Simulation summary

TiNiBe2 (space group P4/mmm) was studied in r²SCAN, where its volume of the unit cell (Z = 1) equals 42.84 Å³. Within GGA-PBEsol, Sr2PdO3 (strontium palladium oxide) (space group Immm) is found to have a volume of the unit cell of 177.7 Å³, a number of formula units Z of 2 and a volume per atom of 14.81 Å³. Pb2LaNbO6 (space group Pmm2) was studied in r²SCAN+rVV10, where its volume of the unit cell (10 atoms) equals 170.3 Å³. Within r²SCAN, BaCaAsBr (space group R-3m) is found to have a volume of the unit cell (hexagonal axes) of 841.1 Å³ and a number of formula units Z of 6.